First-principles data

Calculations on BSCl (P21/m) with HSE06+D3 yield a lowest ω_opt(Γ) (< 0 if imaginary) of 61.92 cm-1.
With PBEsol, we obtain for MgPt8 (I4/mmm) a lowest ω_opt(Γ) (< 0 if imaginary) of 98.32 cm-1.
With PBEsol, we obtain for Hf2Cr (C2/m, No. 12) a lowest ω_opt(Γ) (< 0 if imaginary) of 86.22 cm-1.
With PBEsol, we obtain for CrB-type YGe (Cmcm) (+1.6% biaxial strain in the (001) plane) a lowest ω_opt(Γ) (< 0 if imaginary) of 102.9 cm-1.